BNO4 in I-4; PET-OMAD-S (machine-learned potential); mean atomic volume 8.1 Å3/atom
Pt7Si3 in Im-3m, cubic; r²SCAN; mean atomic volume 15.2 Å3/atom
Ra2FeMoO6 in Fm-3m; r²SCAN; mean atomic volume 13.7 Å3/atom
vanadium dioxide fluoride (VO2F) in Pnma, orthorhombic; r2SCAN+rVV10; mean atomic volume 11.8 Å3/atom